Crystal & Space group & System & Theory & Remark & Result \\
\hline
NbVAl$_{6}$ & P4/mmm & - & r²SCAN-L & - & mean density of states in a window of roughly ±0.2 eV centred on E$_{F}$ 0.187 states/eV per atom \\
CoPdSi & F$\bar{4}$3m & in the unit cell of IrPdSi & PBEsol & - & mean density of states in a window of roughly ±0.2 eV centred on E$_{F}$ 0.723 states/eV per atom; Fermi velocity averaged over the Fermi surface 3.860 10⁵ m/s; spin polarization near the Fermi level -23.00 %; maximum local spin moment 0.184 μ_B \\
1T-VSe$_{2}$ & P$\bar{3}$m1 & - & rMGGAC & - & mean density of states in a window of roughly ±0.2 eV centred on E$_{F}$ 0.545 states/eV per atom; Fermi velocity averaged over the Fermi surface 1.103 10⁵ m/s; spin polarization near the Fermi level 89.17 %; maximum local spin moment 1.391 μ_B \\
LaCu$_{3}$P$_{2}$ & C2/m & (100) surface, 13.2 Å thick film & PBEsol & - & mean density of states in a window of roughly ±0.2 eV centred on E$_{F}$ 0.407 states/eV per atom \\
Ag$_{7}$Pt$_{2}$ & I4/mmm & - & r2SCAN & doubtful & mean density of states in a window of roughly ±0.2 eV centred on E$_{F}$ 0.331 states/eV per atom \\
NiRhCu3 & Imm2 & - & r²SCAN+rVV10 & - & mean density of states in a window of roughly ±0.2 eV centred on E$_{F}$ 0.945 states/eV per atom \\
YPt$_{6}$B$_{2}$ & P6/mmm & in the unit cell of CaPt$_{6}$B$_{2}$ & vdW-DF-cx & - & mean density of states in a window of roughly ±0.2 eV centred on E$_{F}$ 0.279 states/eV per atom \\
Sc$_{2}$IrCoGa$_{4}$ & Amm2 & +2% biaxial strain parallel to (001), zero out-of-plane strain & SCAN+rVV10 & - & mean density of states in a window of roughly ±0.2 eV centred on E$_{F}$ 0.620 states/eV per atom \\
NbTi2Ru3 & P4/mmm & on the lattice of ZrTi2Ru3 & LDA & - & mean density of states in a window of roughly ±0.2 eV centred on E$_{F}$ 0.706 states/eV per atom \\
Sc$_{2}$Hf$_{2}$N$_{3}$ & C2/m & - & HSE06 & - & mean density of states in a window of roughly ±0.2 eV centred on E$_{F}$ 0.233 states/eV per atom \\
Pd$_{5}$Ni & P4/mmm & - & LDA & - & mean density of states in a window of roughly ±0.2 eV centred on E$_{F}$ 1.922 states/eV per atom; spin polarization near the Fermi level -32.12 %; maximum local spin moment 0.833 μ_B \\
SrAuZn & Imma & in the unit cell of SrRhZn & PBEsol & - & mean density of states in a window of roughly ±0.2 eV centred on E$_{F}$ 0.553 states/eV per atom; direction-averaged ω$_{p}$ 5.693 eV; direction-averaged ρλ 10.14 10⁻¹⁶ Ω m² \\
Ti$_{4}$CrMoPt$_{2}$ & P4/mmm & - & LDA & - & mean density of states in a window of roughly ±0.2 eV centred on E$_{F}$ 0.719 states/eV per atom \\
AgAu$_{2}$PdIn$_{2}$ & P3m1 & - & LDA & - & mean density of states in a window of roughly ±0.2 eV centred on E$_{F}$ 0.282 states/eV per atom \\
In$_{2}$CO & I$\bar{4}$2d & - & WC & - & mean density of states in a window of roughly ±0.2 eV centred on E$_{F}$ 0.126 states/eV per atom \\
PtCo$_{3}$ & Pm$\bar{3}$m & - & LDA & - & mean density of states in a window of roughly ±0.2 eV centred on E$_{F}$ 1.275 states/eV per atom; Fermi velocity averaged over the Fermi surface 3.253 10⁵ m/s; spin polarization near the Fermi level -50.18 %; maximum local spin moment 1.643 μ_B \\